r2SCAN+rVV10 gives NaSn(C2O4)F·H2O (space group P-1) a 44 component of the elastic stiffness tensor in Voigt notation of 9.2 GPa, a 55 component of the elastic stiffness tensor in Voigt notation of 18.2 GPa, a 66 component of the elastic stiffness tensor in Voigt notation of 10.1 GPa, a 14 component of the elastic stiffness tensor in Voigt notation of -6.2 GPa, a 15 component of the elastic stiffness tensor in Voigt notation of -2.2 GPa and a 16 component of the elastic stiffness tensor in Voigt notation of 0.4 GPa. r²SCAN predicts that Ca7NbSi2N9 (space group P21/m) has a 46 component of the elastic stiffness tensor in Voigt notation of 5.7 GPa. r²SCAN gives ordered Zr1.5Ti1.5Au (space group Pmm2) a 44 component of the elastic stiffness tensor in Voigt notation of 55.1 GPa, a 55 component of the elastic stiffness tensor in Voigt notation of 52.0 GPa and a 66 component of the elastic stiffness tensor in Voigt notation of 54.6 GPa. r2SCAN+U predicts that Sr2Cu2FeAlO7 (space group Ima2) has a 11 component of the elastic stiffness tensor in Voigt notation of 194 GPa, a 12 component of the elastic stiffness tensor in Voigt notation of 76.3 GPa, a 13 component of the elastic stiffness tensor in Voigt notation of 73.2 GPa, a 22 component of the elastic stiffness tensor in Voigt notation of 205 GPa, a 23 component of the elastic stiffness tensor in Voigt notation of 82.8 GPa and a 33 component of the elastic stiffness tensor in Voigt notation of 233 GPa. r2SCAN+rVV10 gives Sr3ScBi3 (space group C2/m) a 44 component of the elastic stiffness tensor in Voigt notation of 12.9 GPa, a 55 component of the elastic stiffness tensor in Voigt notation of 15.9 GPa, a 66 component of the elastic stiffness tensor in Voigt notation of 8.3 GPa, a 15 component of the elastic stiffness tensor in Voigt notation of -2.6 GPa, a 25 component of the elastic stiffness tensor in Voigt notation of 2.7 GPa and a 35 component of the elastic stiffness tensor in Voigt notation of 3.0 GPa. r²SCAN gives Sr2InGaO5 (space group Cmc21) a 11 component of the elastic stiffness tensor in Voigt notation of 258 GPa, a 12 component of the elastic stiffness tensor in Voigt notation of 80.2 GPa, a 13 component of the elastic stiffness tensor in Voigt notation of 57.6 GPa, a 22 component of the elastic stiffness tensor in Voigt notation of 200 GPa, a 23 component of the elastic stiffness tensor in Voigt notation of 72.9 GPa and a 33 component of the elastic stiffness tensor in Voigt notation of 142 GPa. r²SCAN predicts that Sr2Pd3AuGa4 (space group P-4m2) has a 11 component of the elastic stiffness tensor in Voigt notation of 122 GPa, a 12 component of the elastic stiffness tensor in Voigt notation of 49.6 GPa, a 13 component of the elastic stiffness tensor in Voigt notation of 79.9 GPa, a 33 component of the elastic stiffness tensor in Voigt notation of 105 GPa, a 44 component of the elastic stiffness tensor in Voigt notation of 29.0 GPa and a 66 component of the elastic stiffness tensor in Voigt notation of 9.2 GPa. r2SCAN+rVV10 gives Ti3VTe6 (space group R-3) a 15 component of the elastic stiffness tensor in Voigt notation of 4.1 GPa. r²SCAN gives ScNiRu (space group Imma) a 44 component of the elastic stiffness tensor in Voigt notation of 79.3 GPa, a 55 component of the elastic stiffness tensor in Voigt notation of 93.8 GPa and a 66 component of the elastic stiffness tensor in Voigt notation of 50.9 GPa. r2SCAN+rVV10 predicts that Nb2OF8 (space group P2/c) has a 44 component of the elastic stiffness tensor in Voigt notation of 4.6 GPa, a 55 component of the elastic stiffness tensor in Voigt notation of 9.5 GPa, a 66 component of the elastic stiffness tensor in Voigt notation of 10.4 GPa, a 15 component of the elastic stiffness tensor in Voigt notation of -8.0 GPa, a 25 component of the elastic stiffness tensor in Voigt notation of -1.7 GPa and a 35 component of the elastic stiffness tensor in Voigt notation of -3.3 GPa. r²SCAN gives V7Ge (space group Pm-3) a 11 component of the elastic stiffness tensor in Voigt notation of 317 GPa, a 12 component of the elastic stiffness tensor in Voigt notation of 133 GPa and a 44 component of the elastic stiffness tensor in Voigt notation of 92.1 GPa. r²SCAN predicts that ScZr2NbC4 (space group P2/m) has a 46 component of the elastic stiffness tensor in Voigt notation of 8.3 GPa. r²SCAN gives Hf2AuAl3 (space group R-3m) a 11 component of the elastic stiffness tensor in Voigt notation of 262 GPa, a 12 component of the elastic stiffness tensor in Voigt notation of 69.9 GPa, a 13 component of the elastic stiffness tensor in Voigt notation of 82.3 GPa, a 33 component of the elastic stiffness tensor in Voigt notation of 284 GPa, a 44 component of the elastic stiffness tensor in Voigt notation of 93.7 GPa and a 14 component of the elastic stiffness tensor in Voigt notation of -3.8 GPa. r²SCAN predicts that Y2AuSn (space group P21/m) has a 11 component of the elastic stiffness tensor in Voigt notation of 135 GPa, a 12 component of the elastic stiffness tensor in Voigt notation of 46.6 GPa, a 13 component of the elastic stiffness tensor in Voigt notation of 55.2 GPa, a 22 component of the elastic stiffness tensor in Voigt notation of 132 GPa, a 23 component of the elastic stiffness tensor in Voigt notation of 67.4 GPa and a 33 component of the elastic stiffness tensor in Voigt notation of 97.9 GPa. r2SCAN+rVV10 predicts that C8H10N4O5 (space group P-1) has a 24 component of the elastic stiffness tensor in Voigt notation of 0.8 GPa, a 25 component of the elastic stiffness tensor in Voigt notation of -0.6 GPa, a 26 component of the elastic stiffness tensor in Voigt notation of -1.6 GPa, a 34 component of the elastic stiffness tensor in Voigt notation of 2.4 GPa, a 35 component of the elastic stiffness tensor in Voigt notation of 3.0 GPa and a 36 component of the elastic stiffness tensor in Voigt notation of -2.2 GPa. r²SCAN predicts that Mg6Ga5N (space group R-3c) has a 11 component of the elastic stiffness tensor in Voigt notation of 82.8 GPa, a 12 component of the elastic stiffness tensor in Voigt notation of 51.2 GPa, a 13 component of the elastic stiffness tensor in Voigt notation of 45.1 GPa, a 33 component of the elastic stiffness tensor in Voigt notation of 95.3 GPa, a 44 component of the elastic stiffness tensor in Voigt notation of 36.7 GPa and a 14 component of the elastic stiffness tensor in Voigt notation of 9.5 GPa. r2SCAN+rVV10 predicts that C8H16N2O6Zn (space group P21/c) has a 46 component of the elastic stiffness tensor in Voigt notation of -1.1 GPa. r²SCAN predicts that Ta3V3Rh2 (space group R32) has a 11 component of the elastic stiffness tensor in Voigt notation of 376 GPa, a 12 component of the elastic stiffness tensor in Voigt notation of 152 GPa, a 13 component of the elastic stiffness tensor in Voigt notation of 173 GPa, a 33 component of the elastic stiffness tensor in Voigt notation of 352 GPa, a 44 component of the elastic stiffness tensor in Voigt notation of 135 GPa and a 14 component of the elastic stiffness tensor in Voigt notation of 33.9 GPa. r²SCAN predicts that Sc6Ru5Ga (space group Immm) has a 11 component of the elastic stiffness tensor in Voigt notation of 224 GPa, a 12 component of the elastic stiffness tensor in Voigt notation of 90.4 GPa, a 13 component of the elastic stiffness tensor in Voigt notation of 105 GPa, a 22 component of the elastic stiffness tensor in Voigt notation of 233 GPa, a 23 component of the elastic stiffness tensor in Voigt notation of 94.0 GPa and a 33 component of the elastic stiffness tensor in Voigt notation of 226 GPa. r²SCAN gives ordered Hf0.25Ti0.75P (space group P3m1) a 11 component of the elastic stiffness tensor in Voigt notation of 236 GPa, a 12 component of the elastic stiffness tensor in Voigt notation of 87.6 GPa, a 13 component of the elastic stiffness tensor in Voigt notation of 99.6 GPa, a 33 component of the elastic stiffness tensor in Voigt notation of 268 GPa, a 44 component of the elastic stiffness tensor in Voigt notation of 138 GPa and a 14 component of the elastic stiffness tensor in Voigt notation of -3.7 GPa. r²SCAN predicts that Hf2Ta4C3P3 (space group C2/c) has a 11 component of the elastic stiffness tensor in Voigt notation of 391 GPa, a 12 component of the elastic stiffness tensor in Voigt notation of 121 GPa, a 13 component of the elastic stiffness tensor in Voigt notation of 160 GPa, a 22 component of the elastic stiffness tensor in Voigt notation of 389 GPa, a 23 component of the elastic stiffness tensor in Voigt notation of 161 GPa and a 33 component of the elastic stiffness tensor in Voigt notation of 435 GPa. r2SCAN+rVV10 gives HfTi4Se10 (space group P-3m1) a 11 component of the elastic stiffness tensor in Voigt notation of 120 GPa, a 12 component of the elastic stiffness tensor in Voigt notation of 26.7 GPa, a 13 component of the elastic stiffness tensor in Voigt notation of 11.6 GPa, a 33 component of the elastic stiffness tensor in Voigt notation of 38.7 GPa, a 44 component of the elastic stiffness tensor in Voigt notation of 13.1 GPa and a 14 component of the elastic stiffness tensor in Voigt notation of -3.8 GPa. r2SCAN+rVV10 predicts that CeSbTe (space group P4/nmm) has a 11 component of the elastic stiffness tensor in Voigt notation of 112 GPa, a 12 component of the elastic stiffness tensor in Voigt notation of 52.6 GPa, a 13 component of the elastic stiffness tensor in Voigt notation of 28.5 GPa, a 33 component of the elastic stiffness tensor in Voigt notation of 97.4 GPa, a 44 component of the elastic stiffness tensor in Voigt notation of 30.6 GPa and a 66 component of the elastic stiffness tensor in Voigt notation of 64.4 GPa. r²SCAN gives TiNb4B6 (space group Cmmm) a 44 component of the elastic stiffness tensor in Voigt notation of 229 GPa, a 55 component of the elastic stiffness tensor in Voigt notation of 253 GPa and a 66 component of the elastic stiffness tensor in Voigt notation of 214 GPa. r²SCAN predicts that Zr4O (space group R-3) has a 11 component of the elastic stiffness tensor in Voigt notation of 201 GPa, a 12 component of the elastic stiffness tensor in Voigt notation of 100 GPa, a 13 component of the elastic stiffness tensor in Voigt notation of 80.5 GPa, a 33 component of the elastic stiffness tensor in Voigt notation of 223 GPa, a 44 component of the elastic stiffness tensor in Voigt notation of 67.5 GPa and a 14 component of the elastic stiffness tensor in Voigt notation of 5.7 GPa. r²SCAN predicts that La2Cu3 (space group Cmcm) has a 11 component of the elastic stiffness tensor in Voigt notation of 69.7 GPa, a 12 component of the elastic stiffness tensor in Voigt notation of 40.0 GPa, a 13 component of the elastic stiffness tensor in Voigt notation of 43.8 GPa, a 22 component of the elastic stiffness tensor in Voigt notation of 75.0 GPa, a 23 component of the elastic stiffness tensor in Voigt notation of 60.8 GPa and a 33 component of the elastic stiffness tensor in Voigt notation of 84.9 GPa. r²SCAN gives Ba8RhAu3 (space group C222) a 11 component of the elastic stiffness tensor in Voigt notation of 23.4 GPa, a 12 component of the elastic stiffness tensor in Voigt notation of 8.1 GPa, a 13 component of the elastic stiffness tensor in Voigt notation of 11.7 GPa, a 22 component of the elastic stiffness tensor in Voigt notation of 19.8 GPa, a 23 component of the elastic stiffness tensor in Voigt notation of 8.1 GPa and a 33 component of the elastic stiffness tensor in Voigt notation of 30.6 GPa. r²SCAN predicts that C1b MnPtSn has a 11 component of the elastic stiffness tensor in Voigt notation of 151 GPa, a 12 component of the elastic stiffness tensor in Voigt notation of 97.2 GPa and a 44 component of the elastic stiffness tensor in Voigt notation of 33.5 GPa. r²SCAN gives MgTiTeO6 (space group P-31c) a 11 component of the elastic stiffness tensor in Voigt notation of 290 GPa, a 12 component of the elastic stiffness tensor in Voigt notation of 133 GPa, a 13 component of the elastic stiffness tensor in Voigt notation of 60.8 GPa, a 33 component of the elastic stiffness tensor in Voigt notation of 162 GPa, a 44 component of the elastic stiffness tensor in Voigt notation of 54.3 GPa and a 15 component of the elastic stiffness tensor in Voigt notation of -5.6 GPa. r²SCAN predicts that ordered Zr2In0.5Ga0.5 (space group P4/mcc) has a 11 component of the elastic stiffness tensor in Voigt notation of 145 GPa, a 12 component of the elastic stiffness tensor in Voigt notation of 83.9 GPa, a 13 component of the elastic stiffness tensor in Voigt notation of 79.1 GPa, a 33 component of the elastic stiffness tensor in Voigt notation of 185 GPa, a 44 component of the elastic stiffness tensor in Voigt notation of 72.1 GPa and a 66 component of the elastic stiffness tensor in Voigt notation of 48.9 GPa. r2SCAN+rVV10 predicts that C10H12Cl2CuO6 (space group C2/c) has a 44 component of the elastic stiffness tensor in Voigt notation of 7.9 GPa, a 55 component of the elastic stiffness tensor in Voigt notation of 9.4 GPa, a 66 component of the elastic stiffness tensor in Voigt notation of 1.6 GPa, a 15 component of the elastic stiffness tensor in Voigt notation of -2.4 GPa, a 25 component of the elastic stiffness tensor in Voigt notation of 2.0 GPa and a 35 component of the elastic stiffness tensor in Voigt notation of 5.7 GPa. r2SCAN+U gives CrP2O6 (space group C2/c) a 46 component of the elastic stiffness tensor in Voigt notation of -23.4 GPa.